DFT results

DFT (r2SCAN) predicts that BaNi2Cu2Au2ZnSn2 (space group P-6m2, #187) has a density ρ of 9.84 g/cm^3, an energy above the convex hull of competing phases of 268 meV per atom, a crystal binding energy relative to isolated atoms of 3.51 eV atom⁻¹ and a total DOS at the Fermi energy of 0.45 per eV per atom.

DFT (r2SCAN) gives Na2Ni2Co3AlO12 (space group C2/m) a density ρ of 4.11 g/cm^3, an energy above the convex hull of competing phases of 26 meV per atom, a crystal binding energy relative to isolated atoms of 4.70 eV atom⁻¹ and a total DOS at the Fermi energy of 0.03 per eV per atom.

DFT (r2SCAN) gives AuInSe2 (space group R-3m, #166) a density ρ of 7.07 g/cm^3, an energy above the convex hull of competing phases of 54 meV per atom and a crystal binding energy relative to isolated atoms of 3.14 eV atom⁻¹.

r²SCAN+rVV10 predicts that Y3AlSb4 (space group Pnma, #62) has a density ρ of 5.60 g/cm^3, an energy above the convex hull of competing phases of 166 meV per atom, a crystal binding energy relative to isolated atoms of 4.44 eV atom⁻¹ and a total DOS at the Fermi energy of 0.05 per eV per atom.

DFT (r2SCAN) gives La2ZrV2N6 (space group Ccce, #68) a density ρ of 6.56 g/cm^3, an energy above the convex hull of competing phases of 59 meV per atom, a crystal binding energy relative to isolated atoms of 6.20 eV atom⁻¹ and a total DOS at the Fermi energy of 0.38 per eV per atom.

r²SCAN+rVV10 predicts that Cs2SrP2O7 (space group C2/c, #15) has a density ρ of 4.29 g/cm^3, an energy above the convex hull of competing phases of -24 meV per atom and a crystal binding energy relative to isolated atoms of 5.32 eV atom⁻¹.

r²SCAN+rVV10 predicts that amorphous Ga15Se66Si19 (remark: a learned potential made the glass) has a density ρ of 3.749 g/cm^3, an E of 14.743 GPa, a mean coordination of 2.797, an avg. bond length of 2.345 angstrom and a ΔE_f of -0.435 eV atom⁻¹.

DFT (r2SCAN) predicts that Al4N2AsSb (space group Pmm2, #25) has a density ρ of 4.195 g/cm^3, a mean nearest-neighbour distance of 2.089 angstrom, a lattice constant a of 3.339 angstrom, a unit-cell edge length b of 7.325 angstrom, a lattice parameter c of 5.382 angstrom and an Al-site bond length averaged over the 2 nearest neighbours of 1.966 angstrom.

vdW-DF-cx predicts that hexagonal W2N3 has a density ρ of 12.20 g/cm^3, an energy above the convex hull of competing phases of 355 meV per atom and a total DOS at the Fermi energy of 0.40 per eV per atom.

r²SCAN+U predicts that K2FeO4 (space group Pnma, #62) has a density ρ of 2.89 g/cm^3 and an energy above the convex hull of competing phases of 73 meV per atom. When it is measured, the density is 2.829 g/cm³.

DFT (r2SCAN) predicts that Ba3Bi2MgO9 (space group P63/mmc, #194) has a density ρ of 7.22 g/cm^3, an energy above the convex hull of competing phases of 32 meV per atom and a crystal binding energy relative to isolated atoms of 4.68 eV atom⁻¹.

DFT (r2SCAN) predicts that HfVN2 (space group P63/mmc, #194) has a density ρ of 9.97 g/cm^3, an energy above the convex hull of competing phases of 183 meV per atom and a crystal binding energy relative to isolated atoms of 6.61 eV atom⁻¹.